Calculated properties

indium chloride (InCl<sub>2</sub>) (Pnna) / r2SCAN+rVV10 / electron density of states mass: 1.1 m_e / effective density of conduction states at 300 K: 2.9e+19 per cm³ / distance to the next conduction band: 0.11 eV / hole mass: 1.7 m_e / hole density of states mass: 3.3 m_e / effective density of valence states at 300 K: 1.5e+20 per cm³
radium plutonium selenide (Ra<sub>3</sub>PuSe<sub>7</sub>) (Imm2) / r2SCAN+rVV10 / electron density of states mass: 16 m_e / effective density of conduction states at 300 K: 1.6e+21 per cm³ / distance to the next conduction band of its spin: 0.07 eV / hole mass: 1.8 m_e / hole density of states mass: 1.9 m_e / effective density of valence states at 300 K: 6.7e+19 per cm³
silver vanadium oxide (AgV<sub>3</sub>O<sub>8</sub>) (C2/m) / r2SCAN meta-GGA / electron density of states mass: 2.6 m_e / effective density of conduction states at 300 K: 1e+20 per cm³ / distance to the next conduction band: 0.36 eV / hole mass: 1.9 m_e / hole density of states mass: 6.4 m_e / effective density of valence states at 300 K: 4.1e+20 per cm³
sodium calcium cadmium antimonide (Na<sub>2</sub>CaCdSb<sub>2</sub>) (Pmc2<sub>1</sub>) / r2SCAN+rVV10 / electron density of states mass: 0.16 m_e / effective density of conduction states at 300 K: 1.6e+18 per cm³ / distance to the next conduction band: 0.32 eV / hole mass: 0.41 m_e / hole density of states mass: 1.2 m_e / effective density of valence states at 300 K: 3.2e+19 per cm³